Simulation summary

Task: estimate the DFT (r2SCAN) result for SrCdHf2O6 [Pmn21, No. 31].
Answer: calculated density 8.30 g/cm³, energy above the convex hull of competing phases 29 meV per atom and atomization energy per atom 6.45 eV/atom

Q: What does DFT (r2SCAN) give for Ag2Au6Zn [P42/mnm, No. 136]?
A: The CIELAB lightness L* is 92, the color coordinate a* is -3, the colour coordinate b* is 35 and the chroma (C*ab) is 35.

Q: What does DD-PBE0 give for Cs2LiIrBr6 [P-3m1, No. 164]?
A: The calculated Eg (direct) is 4.337 eV.

Q: What does r²SCAN+rVV10 shifted to the HSE06 gap give for Sr2SnS3 [C2/c, No. 15]?
A: The index of refraction at 589 nm approximately perpendicular to the bc-plane is 2.68, the refractive index at 589 nm at 6° to the c axis is 2.68 and the refractive index along the b axis at 589 nm is 3.08.